Simulation summary

Crystal	Space group	Functional	Result
RhNi2Sc3	P4/mmm	DFT-r2SCAN	real part ε_1 of the complex permittivity for 633 nm light -2.9; ε″(633 nm) 7.6
Zn2Mg5Ca	Immm	DFT-r2SCAN	D_calc 2.73 g/cm^3; signed distance to the hull of all other phases (positive above) 13 meV per atom; cohesive energy (E_coh) 1.81 eV atom⁻¹; Fermi-level density of states 0.38 per eV per atom
Zn6TaZr2	P6/mmm	DFT-r2SCAN	interband imaginary permittivity ε″ at 3 eV 12; interband imaginary permittivity ε″ at 5 eV 13
Cr2MnTeO8	Cmmm	r2SCAN+U	manganese phonon band centre 335 1/cm; chromium phonon band centre 319 1/cm; tellurium phonon band centre 258 1/cm; oxygen phonon band centre 490 1/cm